First-principles data

When the (100) surface of RbClF [I4/mmm] (7.9 Å film) is calculated with vdW-DF-cx, the surface energy σ is 0.49 J/m².
We ran DFT (r2SCAN) on K3NbO3S [No. 11] and found that its magnitude of the S quadrupole coupling constant is 2.40 MHz and its highest nuclear quadrupole resonance frequency of sulfur is 1.31 MHz.